crystal, space group, theory, result
MoScMg2O6, P1, r2SCAN+U, quadrupole coupling size (Mo) 5.68 MHz; highest NQR line (Mo) 1.70 MHz
CoCuLiF6, P4_2nm, r2SCAN+U, quadrupole coupling size (Cu) 155 MHz; highest NQR line (Cu) 77.8 MHz; field gradient Vzz (Co) 18.2 ×10²¹ V/m²; field gradient's asymmetry (Co) 0.12; quadrupole coupling size (Co) 185 MHz; highest NQR line (Co) 39.5 MHz
Ta2InF11, Ibam, DFT (r2SCAN), quadrupole coupling size (Ta) 3610 MHz; highest NQR line (Ta) 750 MHz
CuY8As3Te4, R-3m, r2SCAN+rVV10, quadrupole coupling size (As) 4.24 MHz; highest NQR line (As) 2.45 MHz
AuCo2Th2, Cmmm, DFT (r2SCAN), quadrupole coupling size (Co) 63.3 MHz; highest NQR line (Co) 12.7 MHz
Sn2Lu2Ca2O, I4/mmm, DFT (r2SCAN), quadrupole coupling size (O) 0.462 MHz; highest NQR line (O) 0.139 MHz
Ni4YbCaGe2, P-6m2, DFT (r2SCAN), quadrupole coupling size (Ge) 62.0 MHz; highest NQR line (Ge) 10.3 MHz
AlGa4Mg, P6/mmm, DFT (r2SCAN), quadrupole coupling size (Ga) 10.2 MHz; highest NQR line (Ga) 5.12 MHz; field gradient Vzz (Al) -0.70 ×10²¹ V/m²; field gradient's asymmetry (Al) 0.06; quadrupole coupling size (Al) 2.48 MHz; highest NQR line (Al) 0.744 MHz
Ga2LiSbO6, C2/c, DFT (r2SCAN), quadrupole coupling size (Ga) 27.7 MHz; highest NQR line (Ga) 15.4 MHz; field gradient Vzz (Sb) -11.1 ×10²¹ V/m²; field gradient's asymmetry (Sb) 0.39; quadrupole coupling size (Sb) 145 MHz; highest NQR line (Sb) 42.4 MHz
trimeric TcOF4, -, r2SCAN+rVV10, quadrupole coupling size (O) 1.33 MHz; highest NQR line (O) 0.383 MHz
Ir2HfScLa, I-4m2, DFT (r2SCAN), quadrupole coupling size (Sc) 13.3 MHz; highest NQR line (Sc) 2.85 MHz; field gradient Vzz (Hf) 10.8 ×10²¹ V/m²; field gradient's asymmetry (Hf) 0.00; quadrupole coupling size (Hf) 883 MHz; highest NQR line (Hf) 189 MHz
lanthanum cobaltite, Pnma, r2SCAN+U, quadrupole coupling size (Co) 114 MHz; highest NQR line (Co) 23.8 MHz
Cu2ZrCa, P4/mmm, DFT (r2SCAN), quadrupole coupling size (Zr) 29.3 MHz; highest NQR line (Zr) 8.79 MHz; field gradient Vzz (Cu) -1.22 ×10²¹ V/m²; field gradient's asymmetry (Cu) 0.00; quadrupole coupling size (Cu) 6.50 MHz; highest NQR line (Cu) 3.25 MHz
LaPdAuAl2, P4/nmm, DFT (r2SCAN), quadrupole coupling size (Pd) 73.6 MHz; highest NQR line (Pd) 22.1 MHz
Rb4HBr2Cl, P2/m, r2SCAN+rVV10, quadrupole coupling size (Cl) 1.21 MHz; highest NQR line (Cl) 0.628 MHz
PdNbTi3, C2/m, DFT (r2SCAN), quadrupole coupling size (Pd) 103 MHz; highest NQR line (Pd) 27.4 MHz
CaBaGe, P4/nmm, DFT (r2SCAN), quadrupole coupling size (Ca) 0.859 MHz; highest NQR line (Ca) 0.184 MHz; field gradient Vzz (Ge) 1.03 ×10²¹ V/m²; field gradient's asymmetry (Ge) 0.00; quadrupole coupling size (Ge) 4.89 MHz; highest NQR line (Ge) 0.814 MHz
NiScSi2, Cmcm, DFT (r2SCAN), quadrupole coupling size (Ni) 3.15 MHz; highest NQR line (Ni) 1.58 MHz
MnLaSrSbO6, Pc, r2SCAN+U, quadrupole coupling size (La) 56.9 MHz; highest NQR line (La) 12.1 MHz; field gradient Vzz (Mn) 0.46 ×10²¹ V/m²; field gradient's asymmetry (Mn) 0.88; quadrupole coupling size (Mn) 3.67 MHz; highest NQR line (Mn) 0.992 MHz
FeAgO3, R-3, r2SCAN+U, quadrupole coupling size (O) 4.20 MHz; highest NQR line (O) 1.17 MHz
MnMgLa2Se5, Cmc2_1, DFT (r2SCAN), quadrupole coupling size (Mn) 34.7 MHz; highest NQR line (Mn) 10.4 MHz
C4H4ILiO5, P21/c, r2SCAN+rVV10, quadrupole coupling size (I) 1877 MHz; highest NQR line (I) 557 MHz
Al2Zn6Ba, P4/mmm, DFT (r2SCAN), quadrupole coupling size (Al) 0.492 MHz; highest NQR line (Al) 0.148 MHz
KGe3SbO9, P-6c2, DFT (r2SCAN), quadrupole coupling size (Ge) 24.2 MHz; highest NQR line (Ge) 4.02 MHz; field gradient Vzz (Sb) -2.77 ×10²¹ V/m²; field gradient's asymmetry (Sb) 0.00; quadrupole coupling size (Sb) 36.4 MHz; highest NQR line (Sb) 10.9 MHz
EuCu2SiS4, I-42m, DFT (r2SCAN), quadrupole coupling size (Cu) 27.9 MHz; highest NQR line (Cu) 14.0 MHz; field gradient Vzz (Si) 0.24 ×10²¹ V/m²; field gradient's asymmetry (Si) 0.00; field gradient Vzz (S) 8.70 ×10²¹ V/m²; field gradient's asymmetry (S) 0.83
RhMgLa2Sr, P4/mmm, DFT (r2SCAN), quadrupole coupling size (La) 27.8 MHz; highest NQR line (La) 5.79 MHz; field gradient Vzz (Mg) -3.30 ×10²¹ V/m²; field gradient's asymmetry (Mg) 0.00; quadrupole coupling size (Mg) 15.9 MHz; highest NQR line (Mg) 4.77 MHz
Ni2LaBa, Amm2, DFT (r2SCAN), quadrupole coupling size (La) 56.3 MHz; highest NQR line (La) 11.8 MHz
GaCuIrBa, R3m, DFT (r2SCAN), quadrupole coupling size (Cu) 37.2 MHz; highest NQR line (Cu) 18.6 MHz; field gradient Vzz (Ga) 14.4 ×10²¹ V/m²; field gradient's asymmetry (Ga) 0.00; quadrupole coupling size (Ga) 59.6 MHz; highest NQR line (Ga) 29.8 MHz
RuCuCsF6, C2/c, DFT (r2SCAN), quadrupole coupling size (Cu) 104 MHz; highest NQR line (Cu) 58.3 MHz; field gradient Vzz (Ru) -16.8 ×10²¹ V/m²; field gradient's asymmetry (Ru) 0.39; quadrupole coupling size (Ru) 187 MHz; highest NQR line (Ru) 54.6 MHz
Co9Ta2Sc, R-3m, DFT (r2SCAN), quadrupole coupling size (Ta) 1294 MHz; highest NQR line (Ta) 277 MHz
Pd8MgAs2, Cm, DFT (r2SCAN), quadrupole coupling size (As) 42.7 MHz; highest NQR line (As) 22.8 MHz
GaSc8S4, I4/m, DFT (r2SCAN), quadrupole coupling size (S) 2.27 MHz; highest NQR line (S) 1.19 MHz